Computed values

Calculations on Sn2LaRbO6 in I-42m, No. 121 with SevenNet-l3i5 (machine-learned potential) yield a unit cell volume of 280.0 Å³ and a number of atoms in the cell of 20.
Calculations on 4H-Ge with PET-MAD-S 1.6 (machine-learned potential) yield a unit cell volume (8 atoms) of 184.2 Å³.
With DFT-r2SCAN, we obtain for SnAuSe in P213, No. 198 a unit cell volume (12 atoms) of 284.9 Å³.
Calculations on In3ScN4 in Cm, No. 8 with DFT-r2SCAN yield a unit cell volume of 244.5 Å³ and a number of atoms in the cell of 16.
With DFT-r2SCAN, we obtain for ZnNiCo2Mg4 in R-3m, No. 166 a unit cell volume (hexagonal axes, Z = 3) of 362.6 Å³.
With DFT-r2SCAN, we obtain for Ru2SrO6 in P-31m, No. 162 a unit cell volume of 123.8 Å³, a number of formula units Z of 1 and a volume per atom of 13.75 Å³.
Calculations on Zr8Si in I4/mmm, No. 139 with PET-OMat-S (machine-learned potential) yield a unit cell volume of 390.9 Å³ and a number of formula units Z of 2.
Calculations on CaYAgTe3 in C2/m with r2SCAN+rVV10 yield a unit cell volume of 718.8 Å³ and a number of atoms in the cell of 24.
With DFT-HSE06, we obtain for TaBiCaO5 in Pbca, No. 61 a unit cell volume (64 atoms) of 921.6 Å³.
With DFT-r2SCAN, we obtain for Nb8C in C2/m a unit cell volume of 304.6 Å³ and a number of formula units Z of 2.
Calculations on Tb2SbO2 in I4/mmm, No. 139 with DFT-r2SCAN yield a unit cell volume (10 atoms) of 197.9 Å³.
Calculations on Pt4Sc3La2 in P21/c, No. 14 with DFT-r2SCAN yield a unit cell volume of 395.3 Å³ and a number of atoms in the cell of 18.
With MS-B86bl, we obtain for TiSc4Mg3 in P4/mmm, No. 123 a unit cell volume of 186.3 Å³, a number of formula units Z of 1 and a volume per atom of 23.29 Å³.
With r2SCAN+D3(BJ), we obtain for Pd5Ti2Zr in Imm2, No. 44 a unit cell volume of 506.4 Å³ and a number of atoms in the cell of 32.
Calculations on Mo11Nb4B20 in Immm, No. 71 with DFT-r2SCAN yield a unit cell volume of 684.6 Å³ and a number of atoms in the cell of 70.
Calculations on CrCdF4 in I4/mcm, No. 140 with PET-OMat-S (machine-learned potential) yield a unit cell volume of 321.9 Å³, a number of formula units Z of 4 and a volume per atom of 13.41 Å³.